With HSE06, we obtain for Mg2TaPt3 (P4/mmm, No. 123) a density of states within about 0.2 eV of the Fermi level of 0.347 states/eV per atom.
Calculations on a film of tetragonal Ba2SnO4(001) on cubic SiC2N4(100) with r²SCAN+rVV10 with HSE06 band edges yield a valence offset (film less substrate) of -0.09 eV and a conduction offset (film less substrate) of -1.23 eV.
With r2SCAN, we obtain for interstitial As (As_i) diffusion in ordered crystalline InGaZnO4 (P2/m, No. 10) (charge state +3) a migration barrier (along [0 1 0]) of 1.50 eV, a upper bound on the migration barrier (within the (0 0 1) plane) of 1.75 eV and a upper bound on the migration barrier (in all three dimensions) of 3.40 eV.
With r2SCAN, we obtain for ordered Hf0.5Zr1.5BiP (P3m1, No. 156) a states at the Fermi level per eV per atom of its element (Hf 5d) of 0.41, a states at the Fermi level per eV per atom of its element (Zr 4d) of 0.45, a states at the Fermi level per eV per atom of its element (Bi 6s) of 0.007, a states at the Fermi level per eV per atom of its element (Bi 6p) of 0.051 and a states at the Fermi level per eV per atom of its element (P 3p) of 0.021.
With r2SCAN, we obtain for Y4C7 (P21/c, No. 14) (at 600 kelvin) a lattice thermal conductivity of 3.1 W/(m K), an isotopically pure lattice thermal conductivity of 3.1 W/(m K), a lattice thermal conductivity in 100 nm grains of 2.5 W/(m K), a lattice thermal diffusivity of 1.2 mm²/s, an isochoric heat capacity of 2.51 MJ/(m³ K) and a heat capacity weighted anharmonic linewidth percent of frequency of 3.5.
With r2SCAN, we obtain for TcTeS (F-43m, No. 216) a mean Bader basin volume (Tc) of 14.0 Å³, a mean Bader basin volume (Te) of 29.4 Å³ and a mean Bader basin volume (S) of 21.6 Å³.
With r2SCAN, we obtain for Y6SnP2Se3 (C2/m, No. 12) a shear modulus of 48.5 GPa, a Young's modulus of 120 GPa, a Poisson ratio of 0.24, a density of 5.31 g/cm³, a hydrostatic bulk modulus of 76.1 GPa and a universal anisotropy index of 0.71.
Calculations on BaZnMnSe3 (Cmcm, No. 63) with r²SCAN+rVV10 yield an elastic constant (C11) of 98.3 GPa, an elastic constant (C12) of 34.5 GPa, an elastic constant (C13) of 28.4 GPa, an elastic constant (C22) of 75.3 GPa, an elastic constant (C23) of 26.3 GPa and an elastic constant (C33) of 77.6 GPa.
With HSEsol, we obtain for a neutral Nb monovacancy in NbW3 (P42/mmc, No. 131) (32-atom host supercell) a density of states within about 0.4 eV of the Fermi level of 0.504 states/eV per atom.
With r2SCAN, we obtain for Lu2Co3Ni (P4332, No. 212) a net magnetic moment of 0.59 μB/atom.
With r2SCAN, we obtain for NbPtGa (F-43m, No. 216) an electron Frohlich coupling of 0.088, an electron polaron binding of 2.6 meV, an electron polaron mass of 0.16 m_e, a hole Frohlich coupling of 0.143 and a hole polaron binding of 4.3 meV.
With MACE-MPA-0 (machine-learned potential), we obtain for Zr6C2O (P-31m, No. 162) a shear modulus (Hill average) of 66.33 GPa, a Young's modulus (Hill average) of 171.2 GPa, an elastic constant C11 of 260.3 GPa, an elastic constant C12 of 77.42 GPa, an elastic constant C13 of 81.05 GPa and an elastic constant C33 of 228.4 GPa.